Crystal, Space group, Method, Result
Pt2SnTe2, P63/mmc, r2SCAN+rVV10, unit-cell volume (Z = 2) 229.2 Å³
monoclinic K2HgB3CN2, C2, r2SCAN+rVV10, unit-cell volume 347.0 Å³; number of atoms in the cell 18
tetragonal Zn3Hg2S4Se, I-4m2, PET-OMat-S (machine-learned potential), unit-cell volume 467.1 Å³; number of formula units Z 2
Mn2Fe5, R-3m, MEAM (force field), unit-cell volume (hexagonal axes) 251.3 Å³; number of atoms in the cell 21